DFT results

r²SCAN gives intermetallic FeAl (Cm, no. 8) a formation energy of -0.20 eV per atom. Experiment gives FeAl (B2, Pm-3m) a formation enthalpy of -12.2 kcal/mol.